DFT results

formula	space group	method	result
V2Mo3N6	P63/mcm	r2SCAN	cell volume 221.1 Å³; number of atoms in the cell 22
hexagonal Ni₅P₄ (pentanickel tetraphosphide)	P6₃mc, no. 186	r2SCAN	volume of the conventional unit cell (Z = 4) 429.1 Å³; volume per atom 11.92 Å³
orthorhombic Pt₂Nb₃Ti₃	Pmm2, no. 25	r2SCAN	unit cell volume (Z = 1) 132.6 Å³
rhombohedral AlInO₃	R3m, no. 160	vdW-DF2	unit-cell volume (hexagonal axes, 15 atoms) 178.6 Å³; volume per atom 11.90 Å³
W2Pd	P4/nmm	GAM	cell volume (Z = 2) 94.33 Å³
orthorhombic FeGeTe₃	Pmn2₁, no. 31	r2SCAN+rVV10	cell volume 1905 Å³; number of atoms in the cell 80
monoclinic Pb₂TeO₅	C2/c, no. 15	r2SCAN+rVV10	unit cell volume 465.9 Å³; number of atoms in the cell 32
rhombohedral Li₂NaSi	R-3m, no. 166	r2SCAN	cell volume V (hexagonal axes) 513.1 Å³; number of atoms in the cell 24; volume per atom 21.38 Å³
trigonal In₅Zn₇N₈	P3m1, no. 156	r2SCANh	cell volume (Z = 2) 624.8 Å³; volume per atom 15.62 Å³
trigonal SnGaIO₆	P312, no. 149	PBEsol	volume of the unit cell (Z = 1) 120.6 Å³
rhombohedral Dy₂Sr₃O₆	R-3c, no. 167	HSE06	cell volume (hexagonal axes, Z = 6) 1055 Å³
monoclinic Al₄Fe₃	C2/m, no. 12	r2SCAN	cell volume V 565.7 Å³; number of atoms in the cell 42; volume per atom 13.47 Å³
hexagonal LiSe	P6₃/mmc, no. 194	PET-OMAD-S+D3(BJ) (machine-learned potential)	conventional cell volume 139.3 Å³; number of atoms in the cell 8
Y4ZrCo25	Cmmm	PBE	unit cell volume 816.6 Å³; number of atoms in the cell 60
LiTaWO6	P312	r2SCAN	cell volume V 108.0 Å³; number of atoms in the cell 9; volume per atom 12.00 Å³
Sr2C6(CO3)F2	Amm2	r2SCAN+rVV10	conventional cell volume 358.1 Å³; number of atoms in the cell 28